Ca2SiB2O7 [P2_1] by HSE06 → unit cell volume (Z = 2) 242.4 Å³, volume per atom 10.10 Å³
V3Cr4W5 [Imm2] by r2SCAN+rVV10 → volume of the conventional unit cell (24 atoms) 328.3 Å³
Mg2CrNbO6 [R3] by r2SCAN+rVV10 → cell volume V (hexagonal axes) 309.9 Å³, number of atoms in the cell 30, volume per atom 10.33 Å³
Al3VO6 [R-3] by PBE → volume of the unit cell (hexagonal axes, Z = 6) 546.0 Å³
nickel disulphide (NiS2) [R-3m] by rVV10 → unit cell volume (hexagonal axes) 162.5 Å³, number of atoms in the cell 9
Rb2HfCl2I4 [C2/m] by LDA → cell volume V 600.1 Å³, number of atoms in the cell 18, volume per atom 33.34 Å³
ScHfCo2 [Fm-3m] by r²SCAN → cell volume V (16 atoms) 249.6 Å³, volume per atom 15.60 Å³
monoclinic Nb6C5 [C2/m] by MACE-MPA-0 (machine-learned potential) → unit cell volume (Z = 2) 270.9 Å³
AuGaTe2 [I-42d] by PET-OMat-S (machine-learned potential) → unit cell volume 500.2 Å³, number of atoms in the cell 16
RuSi3 [P1] by r²SCAN → unit cell volume (80 atoms) 1245 Å³
La3Te4 [I-43d] by HSE06 → volume of the conventional unit cell 893.5 Å³, number of atoms in the cell 28
Ca4PbTe5 [I4/mmm] by PBEsol → volume of the unit cell 634.7 Å³, number of atoms in the cell 20
Mg2Cu [Fddd] by vdW-DF-cx → conventional cell volume 858.7 Å³, number of formula units Z 16
Bi3AsS3Te3 [Pm] by r2SCAN+rVV10 → cell volume V (Z = 1) 291.6 Å³
zinc-blende cadmium(II) selenide by LDA → unit-cell volume 220.3 Å³, number of formula units Z 4
PrCo3Ga2 [P6/mmm] by r²SCAN → volume of the conventional unit cell 279.0 Å³, number of formula units Z 3